Task: estimate the r²SCAN result for Pd4CuZn5 (P4/mmm) (remark: metallic, and in good metals electrons carry most of the heat).
Answer: B/G 3.03, P-wave velocity VP 4.74 km/s, shear-wave speed cs 2.27 km/s, Debye-averaged speed of sound 2.55 km/s, Debye temp. 318 K and glass limit of κ_lat 0.90 W/m-K

Task: estimate the r2SCAN+U result for MnRh2O6 (P42/mnm) (remark: metallic, and in good metals electrons carry most of the heat).
Answer: B/G 2.63, P-wave velocity VP 7.55 km/s, shear-wave speed cs 3.79 km/s, Debye-averaged speed of sound 4.25 km/s, Debye temp. 587 K and glass limit of κ_lat 1.8 W/m-K

Task: estimate the r2SCAN+U result for TiTaO4 (P21/c).
Answer: B/G 2.13, P-wave velocity VP 7.20 km/s, shear-wave speed cs 3.87 km/s, Debye-averaged speed of sound 4.32 km/s, Debye temp. 571 K and glass limit of κ_lat 1.6 W/m-K

Q: What does r²SCAN give for InGaS3 (P61)?
A: The B/G is 1.71, the P-wave velocity VP is 3.83 km/s, the shear-wave speed cs is 2.20 km/s, the Debye-averaged speed of sound is 2.44 km/s, the Debye temp. is 252 K and the glass limit of κ_lat is 0.55 W/m-K.